Computed values

crystal  space group  functional  result
tetragonal LiScO₂  I4₁/amd  BEEF-vdW  cell volume V (Z = 4) 166.7 Å³
monoclinic Hg₂SSe  Cm  MACE-MPA-0 (machine-learned potential)  unit-cell volume (24 atoms) 697.5 Å³; volume per atom 29.06 Å³
SrMnSnSb  Cmcm  PBEsol  unit cell volume 414.5 Å³; number of formula units Z 4
monoclinic Ti₄PdPtNi₂Si₄  Pm  r2SCAN  cell volume (12 atoms) 185.8 Å³
monoclinic ZnSnSe₂  Pm  r2SCAN+rVV10  volume of the unit cell (64 atoms) 1629 Å³; volume per atom 25.46 Å³
Cu  -  PBEsol  unit cell volume 45.77 Å³; number of atoms in the cell 4
cubic Sr₄O₃  Pm3̄m  r2SCAN  unit cell volume (7 atoms) 143.6 Å³; volume per atom 20.52 Å³
monoclinic CsBiSiS₄  P2₁/c  r2SCAN+rVV10  volume of the unit cell 780.6 Å³; number of atoms in the cell 28